Computed values

Crystal & Symmetry & System & Functional & Remark & Result & expt. \\
\hline
Cu2GaSeS2 & Cc, No. 9 & - & r²SCAN & - & states at the Fermi level per eV per atom of its element (Cu 3d) 0.60; states at the Fermi level per eV per atom of its element (Ga 4s) 0.010; states at the Fermi level per eV per atom of its element (Ga 4p) 0.042; states at the Fermi level per eV per atom of its element (Se 4p) 0.74; states at the Fermi level per eV per atom of its element (S 3p) 0.40 & - \\
a-Sn9Si15Se76 & - & - & r2SCAN with HSE06's shift & a learned potential made the glass & refractive index at 1550 nm 2.489 & - \\
Ru3Mo3Ni2 & P4mm, No. 99 & in the unit cell of W3Mo3Ni2 & HSE06 & - & theoretical band gap 0.00 eV & - \\
titanite-type CaGe2O5 & C2/c, No. 15 & Al incorporated on the Ge sublattice (AlGe), at (0, 0, 0), Wyckoff 4a & r2SCAN with HSE06 band edges & further charges may be stable & emission width at 300 K (electron capture at charge 0) 0.71 eV & - \\
ZnSb2O6 & P42/mnm & - & PBEsol & - & lattice constant a 4.696 Å; lattice constant c 9.335 Å & a = 4.67, c = 9.24 Å (ordoñezite) \\
LiPbVO5 & C2/c & - & r²SCAN & - & energy above hull 62 meV/atom; cohesive energy 4.83 eV/atom; density 5.09 g/cm³; formation energy with spin-orbit coupling -1.886 eV/atom & - \\
RbSm3F10 & Fm-3m & - & r2SCAN shifted to the HSE06 gap & - & onset of direct absorption at 10 per μm 9.51 eV; direct absorption at 589 nm 0.00 per μm; efficiency of an ideal solar cell 0.5 μm thick by direct absorption 0.0 % & - \\
Sc3Au2Al4 & C2/m, No. 12 & - & r²SCAN & - & nearest neighbours (Au–Al) 2.54 Å; nearest neighbours (Sc–Al) 2.95 Å & - \\
AgNCO & P21/m, No. 11 & (001)-plane biaxial strain: -1% & HSE06+D3 & - & theoretical band gap 4.49 eV & - \\
AuCuGaAl & Cmme & - & PET-OMat-S (machine-learned potential) & - & formation energy -0.15 eV/atom & - \\
NbPtCu & P-6m2, No. 187 & - & SCAN+rVV10 & - & volume 14.4 Å³/atom & - \\
TiSi/Si (111) Schottky junction, with interfacial Ge & - & - & r2SCAN with HSE06 band edges & this method failed its lab check & electron barrier 0.45 eV; hole barrier 0.67 eV & - \\
AuVS2 & R-3m & at 15 GPa & WC & - & density of states within about 0.2 eV of the Fermi level 0.356 states/eV per atom; mean Fermi velocity 4.154 10⁵ m/s & - \\
CaBi2NpO8 & Cmmm, No. 65 & - & r²SCAN & - & sizes of spin moments (with spin-orbit coupling, Np) 0.97 μB; net spin moment (with spin-orbit coupling) 1.15 μB per formula unit & - \\
TaNiRuPd & Pmmm, No. 47 & - & r²SCAN & - & bulk modulus 251 GPa & - \\
Hf2TiPd2Ni2Sb4 & Pm, No. 6 & - & HSE06 & doubtful: it includes the strain energy of another functional's geometry & formation energy -0.69 eV/atom & - \\
Tl3GdBr6 & P21/c, No. 14 & - & r2SCAN+rVV10 & - & field gradient Vzz (Gd) 1.58 ×10²¹ V/m²; field gradient's asymmetry (Gd) 0.74; quadrupole coupling size (Gd) 48.4 MHz; highest NQR line (Gd) 26.3 MHz & - \\
SrRhBi2 & P4/nmm, No. 129 & - & r2SCAN+rVV10 & - & reflectance (450 nm) 43 %; reflectance (550 nm) 57 %; reflectance (633 nm) 62 %; reflectance (650 nm) 61 % & - \\
C2/m As2Te3(001) on P63/mmc InSe(0001) & - & - & r2SCAN+rVV10 & - & work of separation 0.26 J/m²; shortest distance across 3.34 Å; interface dipole 0.01 eV & - \\
chalcopyrite CuBSe2 & I-42d & - & r²SCAN & - & theoretical least direct gap 1.71 eV & - \\
LaNi6Si4 & P-6m2 & - & r²SCAN & - & reflectance (450 nm) 41 %; reflectance (550 nm) 49 %; reflectance (633 nm) 53 %; reflectance (650 nm) 52 % & - \\
V2PtSi2 & P4/mbm, No. 127 & - & r²SCAN & - & formation energy -0.64 eV/atom & - \\
InGaZnO4 & P2/m & W on In's site next to a vacancy of Zn, an ordered alloy & HSE06 & shallow levels aren't counted & highest stable charge 2 e; lowest stable charge 0 e & - \\
YBiTeO6 & P-31c & electrons & r2SCAN with spin–orbit coupling & - & highest power factor over relaxation time (with a coefficient of at least 100 microvolt per K, 300 K) 14 ×10¹⁰ W/(m K² s) & - \\
NiMn(PO4)2 & P21/m & - & r2SCAN+U & - & distance to the next valence band of its spin 0.00 eV & - \\
ordered Ga0.75Al0.25P0.25As0.75 & R3m, No. 160 & (11-20)-plane biaxial strain: -1.2% & PET-OMAD-S (machine-learned potential) & - & lowest optical phonon at the zone centre (negative if imaginary) 44.60 cm⁻¹ & - \\
CoPd6Ag & P4/mmm, No. 123 & - & r²SCAN & - & field gradient Vzz (Co) -2.80 ×10²¹ V/m²; field gradient's asymmetry (Co) 0.00; quadrupole coupling size (Co) 28.4 MHz; highest NQR line (Co) 6.08 MHz; field gradient Vzz (Ag) 0.60 ×10²¹ V/m²; field gradient's asymmetry (Ag) 0.00 & - \\
Ca2EuSbO6 & Pc, No. 7 & - & r²SCAN & - & field gradient Vzz (Sb) -2.49 ×10²¹ V/m²; field gradient's asymmetry (Sb) 0.77; quadrupole coupling size (Sb) 32.6 MHz; highest NQR line (Sb) 8.97 MHz & - \\
Cd2HgSeTe2 & P1, No. 1 & - & HSE06 & - & lattice constant a 15.06 Å; lattice constant b 4.550 Å; lattice constant c 6.415 Å; density 6.340 g/cm³; mean distance to the nearest neighbour 2.727 Å; mean distance from Cd to its 4 nearest neighbours 2.779 Å & - \\
RbKHfO2(O2) & P21/c, No. 14 & - & r²SCAN & - & hole self-trapping energy 1.47 eV; depth of the self-trapped hole's level 3.03 eV; depth of the level of a hole self-trapped on O 3.03 eV & - \\
cotunnite-type CaH2 & Pnma & - & derived from diffusion Monte Carlo on cohesion (with LDA's fixed nodes) and from the RPA on formation and cohesion (on r2SCAN's orbitals) & - & shortfall of the RPA's cohesive energy 0.14 eV per atom & - \\
wurtzite MgSe & P63mc, No. 186 & - & r2SCAN+rVV10 & - & distance to the next valence band 0.00 eV & - \\